DFT results

With r2SCAN+U, we obtain for MnCr3P6O24 (#1) a K/μ of 1.35, a longitudinal speed of sound of 6.45 km s⁻¹, a shear-wave speed cs of 3.94 km s⁻¹, a mean sound speed of 4.35 km s⁻¹, a Debye temperature θD of 564 K and a minimum phonon thermal conductivity of 1.5 W m⁻¹ K⁻¹.
With r2SCAN, we obtain for V2Sc3Si3 (#193) (remark: metallic, and in good metals electrons carry most of the heat) a K/μ of 1.14, a longitudinal speed of sound of 7.40 km s⁻¹, a shear-wave speed cs of 4.71 km s⁻¹, a mean sound speed of 5.17 km s⁻¹, a Debye temperature θD of 603 K and a minimum phonon thermal conductivity of 1.4 W m⁻¹ K⁻¹.
Calculations on H6O2ZrF6 (#15) with r2SCAN+rVV10 yield a K/μ of 1.98, a longitudinal speed of sound of 4.64 km s⁻¹, a shear-wave speed cs of 2.55 km s⁻¹, a mean sound speed of 2.84 km s⁻¹, a Debye temperature θD of 407 K and a minimum phonon thermal conductivity of 1.3 W m⁻¹ K⁻¹.
With r2SCAN, we obtain for Zr6ZnSn2 (P-62m) (remark: metallic, and in good metals electrons carry most of the heat) a K/μ of 1.87, a longitudinal speed of sound of 5.17 km s⁻¹, a shear-wave speed cs of 2.89 km s⁻¹, a mean sound speed of 3.22 km s⁻¹, a Debye temperature θD of 341 K and a minimum phonon thermal conductivity of 0.77 W m⁻¹ K⁻¹.
With r2SCAN, we obtain for Al11Co4 (#2) (remark: metallic, and in good metals electrons carry most of the heat) a K/μ of 1.99, a longitudinal speed of sound of 7.25 km s⁻¹, a shear-wave speed cs of 3.98 km s⁻¹, a mean sound speed of 4.43 km s⁻¹, a Debye temperature θD of 555 K and a minimum phonon thermal conductivity of 1.5 W m⁻¹ K⁻¹.
With r2SCAN, we obtain for alpha-W2GdKO8 a K/μ of 2.24, a longitudinal speed of sound of 4.73 km s⁻¹, a shear-wave speed cs of 2.50 km s⁻¹, a mean sound speed of 2.79 km s⁻¹, a Debye temperature θD of 350 K and a minimum phonon thermal conductivity of 0.96 W m⁻¹ K⁻¹.
Calculations on Ca3AsN (#62) with r2SCAN yield a K/μ of 1.32, a longitudinal speed of sound of 6.35 km s⁻¹, a shear-wave speed cs of 3.90 km s⁻¹, a mean sound speed of 4.30 km s⁻¹, a Debye temperature θD of 462 K and a minimum phonon thermal conductivity of 1.0 W m⁻¹ K⁻¹.
With r2SCAN, we obtain for AuRhCa6Sr2 (#225) a K/μ of 1.86, a longitudinal speed of sound of 3.77 km s⁻¹, a shear-wave speed cs of 2.11 km s⁻¹, a mean sound speed of 2.35 km s⁻¹, a Debye temperature θD of 208 K and a minimum phonon thermal conductivity of 0.39 W m⁻¹ K⁻¹.
With r2SCAN, we obtain for Sn2RuZr6 (#189) (remark: metallic, and in good metals electrons carry most of the heat) a K/μ of 2.30, a longitudinal speed of sound of 4.93 km s⁻¹, a shear-wave speed cs of 2.58 km s⁻¹, a mean sound speed of 2.89 km s⁻¹, a Debye temperature θD of 308 K and a minimum phonon thermal conductivity of 0.72 W m⁻¹ K⁻¹.
Calculations on La4Sr2As3N2 (#139) with r2SCAN+rVV10 (remark: metallic, and in good metals electrons carry most of the heat) yield a K/μ of 1.96, a longitudinal speed of sound of 4.47 km s⁻¹, a shear-wave speed cs of 2.46 km s⁻¹, a mean sound speed of 2.75 km s⁻¹, a Debye temperature θD of 273 K and a minimum phonon thermal conductivity of 0.58 W m⁻¹ K⁻¹.
With r2SCAN, we obtain for MoWLa2C3 (#8) (remark: metallic, and in good metals electrons carry most of the heat) a K/μ of 1.79, a longitudinal speed of sound of 5.31 km s⁻¹, a shear-wave speed cs of 3.01 km s⁻¹, a mean sound speed of 3.34 km s⁻¹, a Debye temperature θD of 391 K and a minimum phonon thermal conductivity of 0.97 W m⁻¹ K⁻¹.
Calculations on monoclinic K3CoC6N6 with r2SCAN yield a K/μ of 3.24, a longitudinal speed of sound of 3.77 km s⁻¹, a shear-wave speed cs of 1.76 km s⁻¹, a mean sound speed of 1.99 km s⁻¹, a Debye temperature θD of 226 K and a minimum phonon thermal conductivity of 0.59 W m⁻¹ K⁻¹.
Calculations on InPt12Hf3 (#123) with r2SCAN (remark: metallic, and in good metals electrons carry most of the heat) yield a K/μ of 2.43, a longitudinal speed of sound of 4.38 km s⁻¹, a shear-wave speed cs of 2.26 km s⁻¹, a mean sound speed of 2.53 km s⁻¹, a Debye temperature θD of 298 K and a minimum phonon thermal conductivity of 0.78 W m⁻¹ K⁻¹.
With r2SCAN, we obtain for AlCu2Zr2 (#65) (remark: metallic, and in good metals electrons carry most of the heat) a K/μ of 2.48, a longitudinal speed of sound of 5.28 km s⁻¹, a shear-wave speed cs of 2.70 km s⁻¹, a mean sound speed of 3.03 km s⁻¹, a Debye temperature θD of 352 K and a minimum phonon thermal conductivity of 0.90 W m⁻¹ K⁻¹.
Calculations on MgNi2-type Zn2Ta with r2SCAN (remark: metallic, and in good metals electrons carry most of the heat) yield a K/μ of 1.62, a longitudinal speed of sound of 5.10 km s⁻¹, a shear-wave speed cs of 2.97 km s⁻¹, a mean sound speed of 3.29 km s⁻¹, a Debye temperature θD of 402 K and a minimum phonon thermal conductivity of 1.0 W m⁻¹ K⁻¹.
With r2SCAN+rVV10, we obtain for C15H26Br2N2Zn (P1) a K/μ of 2.16, a longitudinal speed of sound of 3.26 km s⁻¹, a shear-wave speed cs of 1.75 km s⁻¹, a mean sound speed of 1.95 km s⁻¹, a Debye temperature θD of 281 K and a minimum phonon thermal conductivity of 0.88 W m⁻¹ K⁻¹.
Calculations on PtRhLa3 (#11) with r2SCAN (remark: metallic, and in good metals electrons carry most of the heat) yield a K/μ of 3.25, a longitudinal speed of sound of 3.17 km s⁻¹, a shear-wave speed cs of 1.48 km s⁻¹, a mean sound speed of 1.67 km s⁻¹, a Debye temperature θD of 161 K and a minimum phonon thermal conductivity of 0.36 W m⁻¹ K⁻¹.
With r2SCAN+rVV10, we obtain for CoBaP (#129) (remark: metallic, and in good metals electrons carry most of the heat) a K/μ of 1.89, a longitudinal speed of sound of 3.38 km s⁻¹, a shear-wave speed cs of 1.88 km s⁻¹, a mean sound speed of 2.10 km s⁻¹, a Debye temperature θD of 215 K and a minimum phonon thermal conductivity of 0.47 W m⁻¹ K⁻¹.
With r2SCAN, we obtain for V3CrGaSe8 (#160) a K/μ of 1.75, a longitudinal speed of sound of 4.44 km s⁻¹, a shear-wave speed cs of 2.53 km s⁻¹, a mean sound speed of 2.81 km s⁻¹, a Debye temperature θD of 302 K and a minimum phonon thermal conductivity of 0.69 W m⁻¹ K⁻¹.
With r2SCAN+rVV10, we obtain for InScBa2Te5 (#36) a K/μ of 1.82, a longitudinal speed of sound of 3.21 km s⁻¹, a shear-wave speed cs of 1.81 km s⁻¹, a mean sound speed of 2.01 km s⁻¹, a Debye temperature θD of 183 K and a minimum phonon thermal conductivity of 0.35 W m⁻¹ K⁻¹.
With r2SCAN, we obtain for Mo2CoNi (Pmm2) (remark: metallic, and in good metals electrons carry most of the heat) a K/μ of 2.71, a longitudinal speed of sound of 5.97 km s⁻¹, a shear-wave speed cs of 2.97 km s⁻¹, a mean sound speed of 3.33 km s⁻¹, a Debye temperature θD of 423 K and a minimum phonon thermal conductivity of 1.2 W m⁻¹ K⁻¹.
With r2SCAN+U, we obtain for Fe2O2F5 (#74) a K/μ of 1.48, a longitudinal speed of sound of 4.46 km s⁻¹, a shear-wave speed cs of 2.66 km s⁻¹, a mean sound speed of 2.94 km s⁻¹, a Debye temperature θD of 374 K and a minimum phonon thermal conductivity of 0.99 W m⁻¹ K⁻¹.
With r2SCAN, we obtain for Au6AgCa3Ge4 (#44) (remark: metallic, and in good metals electrons carry most of the heat) a K/μ of 3.74, a longitudinal speed of sound of 3.44 km s⁻¹, a shear-wave speed cs of 1.53 km s⁻¹, a mean sound speed of 1.73 km s⁻¹, a Debye temperature θD of 189 K and a minimum phonon thermal conductivity of 0.49 W m⁻¹ K⁻¹.
With r2SCAN, we obtain for In5Ag4Sr2 (#71) (remark: metallic, and in good metals electrons carry most of the heat) a K/μ of 2.51, a longitudinal speed of sound of 3.26 km s⁻¹, a shear-wave speed cs of 1.66 km s⁻¹, a mean sound speed of 1.86 km s⁻¹, a Debye temperature θD of 191 K and a minimum phonon thermal conductivity of 0.44 W m⁻¹ K⁻¹.